DFT results

Compound; Symmetry; Theory; Mean Bader basin volume (Br) [Å³]
C12H9BBr6MoN4O2; P-1; r2SCAN+rVV10; 35.6